Q: What does r2SCANh give for AgZn₂BO₄ in I4̄2m?
A: The net moment is 0.00 μB per atom.

Task: estimate the r2SCAN+rVV10 result for Ag2BeSnSe4 in I-42m.
Answer: electrons per atom (filled shells, Ag 4d) 9.8, band centre from the valence band top (filled shells, Ag 4d) -3.56 eV, electrons per atom (filled shells, Sn 5s) 1.3, band centre from the valence band top (filled shells, Sn 5s) -8.43 eV, electrons per atom (filled shells, Sn 5p) 2.0 and electrons per atom (filled shells, Se 4p) 4.6

Q: What does r²SCAN give for a chemically disordered alloy of ZnO₀.₀₇₃Se₀.₉₂₇ in F4̄3m?
A: The energy of formation is -0.87 eV per atom.

Q: What does r2SCAN + SOC give for conduction electrons in Li₂PdF₆ in P4₂/mnm?
A: The Seebeck coefficient at 600 K (doping 1e+18 per cm³) is -834 μV/K, the Seebeck coefficient at 600 K (doping 1e+19 per cm³) is -636 μV/K, the Seebeck coefficient at 600 K (doping 1e+20 per cm³) is -437 μV/K and the Seebeck coefficient at 600 K (doping 1e+21 per cm³) is -236 μV/K.